Simulation summary

r2SCAN predicts that Ru₂GaAs in P4/mmm has an electrons per atom (filled shells, Ru 4d) of 7.4, a band centre from the Fermi level (filled shells, Ru 4d) of -2.76 eV, an electrons per atom (filled shells, Ga 4s) of 1.0, a band centre from the Fermi level (filled shells, Ga 4s) of -7.88 eV, an electrons per atom (filled shells, Ga 4p) of 2.0 and a band centre from the Fermi level (filled shells, Ga 4p) of -4.53 eV.
r2SCAN predicts that Li₃LaAs₂ (0001) in P-3m1 (remark: may be polar) has a surface energy of 0.84 J/m2.
r2SCAN gives Ti₃Mn₂Co in P4/mmm a Curie Weiss temperature of 692 K.
HISS predicts that the (100) surface of SrAu2ZnSn in I-4m2 (4.4 Å film) has a work function of 3.68 eV.
Boltzmann equation in r²SCAN gives Li₃Nb₃MoRu₄Ge₄ in R3m (temperature: 300) a mean width of the phonons, as a share of their frequency, at 300 K by the Boltzmann equation in r2SCAN of 0.33 % and a share of the lattice thermal conductivity that is tunnelling between modes at 300 K by the Boltzmann equation in r2SCAN of 2.35 %.
r²SCAN+rVV10 gives Ca₆LaTe₈ in Fm-3m a states at the Fermi level per eV per atom of its element (Ca 3d) of 0.067, a states at the Fermi level per eV per atom of its element (La 5d) of 0.064, a states at the Fermi level per eV per atom of its element (La 4f) of 0.21, a states at the Fermi level per eV per atom of its element (Te 5s) of 0.004 and a states at the Fermi level per eV per atom of its element (Te 5p) of 0.84.
r2SCAN gives Zn₃Ta₂O₈ in C2/c a shear modulus of 46 GPa and a Young's modulus of 123 GPa.
HSE06 with spin–orbit coupling gives hole carriers in BaCu₂Se₂ in I4/mmm a highest power factor over relaxation time (with a coefficient of at least 100 microvolt per K, 300 K) of 4.4 ×10¹⁰ W/(m K² s).
r²SCAN+rVV10 gives C₆H₁₄N₄S₂ in P-1 an electron mass (at 6° from [101]) of 4.8 m_e, an electron mass (at 19° from [1−10]) of 11 m_e and an electron mass (at 12° from [11−1]) of 17 m_e.
r²SCAN with HSE06 band edges gives a Mo_{Zr} center in ZrO₂ in P4₂/nmc (in the growth that favours it most) a formation energy with Fermi level at valence band top (charge +2) of -5.13 eV, a formation energy with Fermi level at valence band top (charge +1) of -2.23 eV, a formation energy with Fermi level at valence band top (charge 0) of 0.92 eV, a formation energy with Fermi level at valence band top (charge -1) of 6.01 eV and a formation energy with Fermi level at valence band top (charge -2) of 11.38 eV.
HSE06 gives a Seᵢ center in Ba₃P₂Se₈ in P2₁/c a transition level above valence band (+2/0) of 0.42 eV, a transition level below conduction band (+2/0) of 1.62 eV, a transition level above valence band (0/-2) of 1.66 eV and a transition level below conduction band (0/-2) of 0.37 eV.
TPSS predicts that LiSrP in P6₃/mmc has a formation energy of -1.09 eV/atom.